Computed values

compound, space group, system, method, remark, result
Sn2Ru3Nb2, "R3m, rhombohedral", electrons, HSE06+SOC, -, maximum S²σ/τ at 300 K 7.4 ×10¹⁰ W/(m K² s); maximum S²σ/τ at 600 K 19 ×10¹⁰ W/(m K² s); maximum S²σ/τ at 900 K 29 ×10¹⁰ W/(m K² s)
Al3Co2V, "P4/mmm, tetragonal", -, r2SCAN+SOC, -, orbital contribution to the V magnetic moment with spins oriented along the c axis -0.017 μB; orbital moment per V atom (M ∥ a) -0.020 μB
amorphous La2O3, -, In on the La site, DFT-HSE06, this method failed its lab check; a learned potential made the glass, site-to-site spread (1σ) of the (+1/0) transition level above the valence band maximum 0.32 eV; site-to-site spread (1σ) of the (0/-1) transition level above the valence band maximum 0.23 eV; site-to-site spread (1σ) of the (-1/-2) transition level above the valence band maximum 0.39 eV; site-to-site spread (1σ) of the (0/-2) transition level above the valence band maximum 0.28 eV
Co3Ru2, -, "(001) film, approximately 13 Å thick, {110} in cubic notation", DFT (LDA), -, electron work function 4.9 eV
PuCdBa2S5, "Cmc21, orthorhombic", -, r2SCAN+rVV10, -, Pu local moment 4.03 μB
Fe2V4Zr3, "P-1, triclinic", -, DFT-r2SCAN, -, cell volume per atom 16 Å^3/atom
CuNi3La2Ge4, "P-4m2, tetragonal", -, DFT-r2SCAN, -, cell volume per atom 17 Å^3/atom
"amorphous germanium-tellurium-selenium (13 at.% Ge, 25 at.% Te and 62 at.% Se)", -, -, r2SCAN+rVV10, a learned potential made the glass, gravimetric density 4.688 g/cm³; Young's modulus E 16.0 GPa; mean coordination number ⟨r⟩ 2.32; average bond length 2.479 Å; per-atom formation energy -0.0239 eV atom⁻¹